{"compound": "Zn2HgS3", "space_group": "R3m", "method": "Stillinger-Weber (force field)", "lowest optical phonon at the zone centre (negative if imaginary) [cm⁻¹]": 56.26}
{"compound": "TiTa4", "space_group": "R-3m", "system": "-3.6% biaxial strain in the (0001) plane", "method": "EAM (force field)", "lowest optical phonon at the zone centre (negative if imaginary) [cm⁻¹]": 104.4}
{"compound": "NbOCl2Br", "space_group": "C2/m", "system": "pressurized to 2 GPa", "method": "HSE06+D3(BJ)", "lowest optical phonon at the zone centre (negative if imaginary) [cm⁻¹]": -128.2}
{"compound": "HfTiGe4", "space_group": "Amm2", "system": "-2.4% biaxial strain in the (001) plane", "method": "GGA-PBEsol", "lowest optical phonon at the zone centre (negative if imaginary) [cm⁻¹]": 96.92}
{"compound": "IrAgRb2Cl6", "space_group": "P-3m1", "method": "HSE", "lowest optical phonon at the zone centre (negative if imaginary) [cm⁻¹]": 33.80}
{"compound": "SnScIO6", "space_group": "P312", "method": "r²SCAN", "lowest optical phonon at the zone centre (negative if imaginary) [cm⁻¹]": 47.41, "mean electronic relative permittivity": 4.952, "long-wavelength refractive index (mean over directions)": 2.225}
{"compound": "IrRu5", "space_group": "P-62m", "method": "PET-OMat-S (machine-learned potential)", "lowest optical phonon at the zone centre (negative if imaginary) [cm⁻¹]": 159.8}
{"compound": "Mn3Nb2Hf", "space_group": "P4/mmm", "method": "GGA-PBEsol", "lowest optical phonon at the zone centre (negative if imaginary) [cm⁻¹]": 76.05}